{"compound": "YCo₂CmO₆", "space_group": "Pmc2₁", "method": "r²SCAN+U", "volume of the conventional unit cell [Å³]": 212.6, "number of atoms in the cell": 20}
{"compound": "BiCuOSe", "space_group": "P4/nmm", "method": "rVV10", "conventional cell volume (Z = 2) [Å³]": 146.0}
{"compound": "B1 CaS", "method": "PET-OMAD-S (machine-learned potential)", "cell volume [Å³]": 178.7, "number of atoms in the cell": 8}
{"compound": "NbMoS₃Se", "space_group": "P3m1", "method": "rVV10", "cell volume V (Z = 1) [Å³]": 119.7}
{"compound": "RuRh2Pt", "space_group": "P4/mmm", "method": "mBEEF", "cell volume V [Å³]": 54.69, "number of formula units Z": 1}
{"compound": "Sr₂TlAsI₂", "space_group": "P-6m2", "method": "PET-MAD-S 1.6 (machine-learned potential)", "volume of the conventional unit cell [Å³]": 227.6, "number of formula units Z": 1}
{"compound": "LuNiZn₄", "space_group": "F-43m", "method": "HISS", "cell volume (24 atoms) [Å³]": 372.8}
{"compound": "Sc2Be2C2S", "space_group": "R-3m", "method": "r²SCAN", "volume of the unit cell (hexagonal axes, Z = 3) [Å³]": 242.1, "volume per atom [Å³]": 11.53}
{"compound": "LiTa3O8", "space_group": "Cm", "method": "r²SCAN", "conventional cell volume (24 atoms) [Å³]": 319.6, "volume per atom [Å³]": 13.32}
{"compound": "TaTiCo₂", "space_group": "P2₁/m", "method": "GGA-PBEsol", "unit cell volume [Å³]": 106.7, "number of atoms in the cell": 8}
{"compound": "MgFeNpO6", "space_group": "P-31c", "method": "r²SCAN+U", "unit cell volume (Z = 2) [Å³]": 206.1}
{"compound": "Pb₄Sn₂S₂TeSe₃", "space_group": "C2", "method": "GGA-PBEsol", "remark": "doubtful: it relaxed to a cell whose proportions differ from the given one's by over 8%", "cell volume (24 atoms) [Å³]": 662.0, "volume per atom [Å³]": 27.58}
{"compound": "Sc₃Cu₄Si₂", "space_group": "P-62m", "method": "DFT-LDA", "unit cell volume [Å³]": 131.5, "number of atoms in the cell": 9}
{"compound": "In3PS3", "space_group": "Cm", "method": "AM05", "unit-cell volume (Z = 2) [Å³]": 379.4}
{"compound": "TiSe2O6", "space_group": "P21/c", "method": "SevenNet-0 (machine-learned potential)", "unit cell volume [Å³]": 273.6, "number of formula units Z": 2, "volume per atom [Å³]": 15.20}
{"compound": "Zn₃SSe₂", "space_group": "Cc", "method": "GGA-PBEsol", "unit-cell volume [Å³]": 509.9, "number of atoms in the cell": 24, "volume per atom [Å³]": 21.25}